First-principles data

With hybrid DFT (HSE06), we obtain for Pd₅Pt₃Si₄ (space group I4̄2m) an enthalpy of formation of -0.81 eV atom⁻¹.
With SCAN, we obtain for SrCu₂Ge (space group R3̄m) an enthalpy of formation of -0.33 eV atom⁻¹.